Calculated properties

## Pt2In3Al (Cmmm)
PET-OMat-S (machine-learned potential) results
unit-cell volume: 512.4 Å³
number of formula units Z: 4

## Sb2MnFeO6 (R3)
DFT (PBEsol) results
unit-cell volume (hexagonal axes): 360.6 Å³
number of atoms in the cell: 30

## La2GaAlSe6 (P4/mmm)
DFT (PBEsol) results
unit-cell volume: 236.1 Å³
number of formula units Z: 1

## MgCu2-type SrAl2 (Fd-3m, cubic)
DFT (PBE) results
unit-cell volume (Z = 8): 570.0 Å³

## S1 Zr1 (P4/nmm, tetragonal)
LAK results
unit-cell volume (4 atoms): 75.36 Å³

## ZnMo2O4 (Fd-3m)
r2SCAN+U results
unit-cell volume: 673.1 Å³
number of formula units Z: 8

## Cs1 F4 Ga1 (I-4m2, tetragonal)
r2SCAN meta-GGA results
unit-cell volume (Z = 2): 238.1 Å³

## Hf1 Sn1 Te4 (P3m1, trigonal)
rev-vdW-DF2 results
unit-cell volume (Z = 1): 190.7 Å³

## hexagonal-diamond Ge
LAK results
unit-cell volume: 96.33 Å³
number of atoms in the cell: 4

## Nb1 O4 Ru1 (Cmmm, orthorhombic)
r2SCAN meta-GGA results
unit-cell volume (Z = 2): 135.2 Å³
volume per atom: 11.27 Å³

## La1 O4 Ta1 (Cmmm, orthorhombic)
DFT (PBE) results
unit-cell volume: 179.7 Å³
number of atoms in the cell: 12

## PuPt5 (F-43m)
r2SCAN meta-GGA results
unit-cell volume: 420.2 Å³
number of atoms in the cell: 24